Computed values

crystal, space group, functional, calculated onset above band gap [eV], onset of direct absorption at 10 per μm [eV], direct absorption at 589 nm [per μm], efficiency of an ideal solar cell 0.5 μm thick by direct absorption [%]
Sb₁₆Se₂₁S₃, P1̄, r²SCAN+rVV10 shifted to the HSE06 gap, 0.13, 1.92, 20, 27.8
Ca2TaMoO6, P21/c, r²SCAN+U shifted to the HSE06 gap, 0.66, 3.30, 0.00, 3.9
Ca₂PuBr₆, R3̄, r²SCAN+rVV10 shifted to the HSE06 gap, 0.02, 1.78, 1.8, 25.3
NaBiTe₂, R3̄m, r²SCAN shifted to the HSE06 gap with spin–orbit coupling, 0.12, 1.23, 31, 24.7
KAg₃Cl₄, I4̄2m, r²SCAN+rVV10 shifted to the HSE06 gap, 1.06, 4.58, 0.00, 1.5
BOS, P1, r²SCAN+rVV10 shifted to the HSE06 gap, 1.20, 3.34, 0.00, 1.2
Ga₂SnGeS₆, Fdd2, r²SCAN+rVV10 shifted to the HSE06 gap, 0.61, 3.41, 0.00, 10.0
NbSeI₃, C2/c, r²SCAN+rVV10 shifted to the HSE06 gap, 0.13, 2.15, 6.3, 27.1
K(O₂)F₂, C2/m, r²SCAN+rVV10 shifted to the HSE06 gap, 0.06, 2.44, 0.00, 14.9
Sr₃La₂PuN₆, C2/m, r²SCAN shifted to the HSE06 gap, 0.32, 1.68, 6.7, 23.1
TlEuCl₃, Cmcm, r²SCAN+rVV10 shifted to the HSE06 gap, 0.11, 3.29, 0.00, 10.0
RhSbTe, Pca2₁, r²SCAN shifted to the HSE06 gap, 0.33, 1.44, 43, 17.0